First-principles data

1. SnNi6Cr (P4/mmm), ε_[001] = +1%, uniaxial: PBEsol density of electronic states g(E) within roughly 0.2 eV on either side of the Fermi level 0.916 states/eV per atom, spin polarization P close to the Fermi level 61.74 %, largest on-site spin moment 1.689 μ_B, MAE per atom (> 0 for easy axis) 0.007 meV per atom, magnetocrystalline anisotropy constant K (K > 0 for an easy axis) 0.097 MJ/m³, element-resolved orbital moment for the most magnetic element 0.006 μ_B
2. ScGe (Immm): r2SCAN bare plasma frequency ωpl 3.05 eV, vF,rms 3.59 ×10⁵ m/s, product of resistivity and mean free path 19.9 ×10⁻¹⁶ Ω m², min. plasma freq. 2.15 eV, maximum plasma frequency 3.77 eV, ρλ product along the best axis 13.2 ×10⁻¹⁶ Ω m²
3. ScCuZn3 (P21/m): r2SCAN bare plasma frequency ωpl 4.46 eV, vF,rms 5.40 ×10⁵ m/s, product of resistivity and mean free path 14.6 ×10⁻¹⁶ Ω m², min. plasma freq. 4.14 eV, maximum plasma frequency 4.76 eV, ρλ product along the best axis 13.1 ×10⁻¹⁶ Ω m²
4. TaCu2AgSe4 (P-42m), Cu-on-Ta antisite defect, under the most favorable growth conditions for the defect: r2SCAN+rVV10 with HSE06 band edges formation energy (charge -2, Fermi level at VBM) 4.67 eV, formation energy (charge -3, Fermi level at VBM) 6.93 eV, formation energy (charge -4, Fermi level at VBM) 9.82 eV
5. SnAu3Sr4 (Pmm2): r2SCAN bare conduction-electron plasma energy Ep 3.17 eV, lowest of the three principal unscreened plasma energies 2.22 eV, lowest plasmon energy 10.21 eV, localized surface plasmon resonance quality factor −ε1/ε2 at 633 nm 0.25, solar absorptance αs (opaque) 47 %, T_vis of a 10 nm film 46 %
6. Ru6TaHf5 (Immm): r2SCAN (remark: metallic, and in good metals electrons carry most of the heat) ratio of bulk to shear moduli (K/G) 2.11, longitudinal wave velocity 5.05 km s⁻¹, shear wave velocity 2.72 km s⁻¹, vm 3.04 km s⁻¹, Debye temperature (ΘD) 354 K, theoretical minimum κL 0.90 W/m-K
7. GaCoNiO4 (P4_122): r2SCAN+U Ni 3d PDOS per atom integrated over occupied states 8.2, normalized first moment of the occupied Ni 3d projected density of states about the VBM -2.38 eV, Co 3d PDOS per atom integrated over occupied states 7.1, normalized first moment of the occupied Co 3d projected density of states about the VBM -2.57 eV, Ga 4s PDOS per atom integrated over occupied states 0.5, normalized first moment of the occupied Ga 4s projected density of states about the VBM -6.56 eV
8. IrSrAs (P6_3/mmc): HSE06 volume per atom 23.2 A^3/atom
9. Ba3CuAg (C2/m): r2SCAN+rVV10 modulus of elasticity in shear 8.0 GPa, modulus of elasticity 20.1 GPa, Poisson's ratio (μ) 0.26, density 4.73 g cm⁻³, bulk modulus B 13.3 GPa, universal anisotropy index A^U 0.51
10. CuP4N7 (Pmn21), electrons: HSE06 + SOC peak relaxation-time-normalized power factor at 300 K 26 ×10¹⁰ W/(m K² s), peak relaxation-time-normalized power factor at 600 K 44 ×10¹⁰ W/(m K² s), peak relaxation-time-normalized power factor at 900 K 50 ×10¹⁰ W/(m K² s)
11. film of WO3(001) (P4/nmm) on SrTiN2(001) (P4/nmm): r2SCAN+rVV10 shortest interatomic distance across the interface 2.46 Å
12. SnMgSr (Pnma), (0 0 1)-oriented surface, t_film = 17.5 Å: PBEsol+D3(BJ) conduction band minimum below the vacuum level 1.62 eV
13. IrNi2ScB (P4/mmm): r2SCAN volume per atom 12.5 A^3/atom
14. Cu4Au5 (I4/mmm): PBEsol lowest zone-center optical phonon frequency (negative if imaginary) 52.81 1/cm
15. InCu2F8 (C2/m): r2SCAN 44 component of the elastic stiffness tensor in Voigt notation 30.1 GPa, 55 component of the elastic stiffness tensor in Voigt notation 19.5 GPa, 66 component of the elastic stiffness tensor in Voigt notation 30.4 GPa, 15 component of the elastic stiffness tensor in Voigt notation -20.4 GPa, 25 component of the elastic stiffness tensor in Voigt notation 7.5 GPa, 35 component of the elastic stiffness tensor in Voigt notation -2.6 GPa
16. Ag2ZrCl6 (R-3): r2SCAN+rVV10 average electron effective mass 2.50 mₑ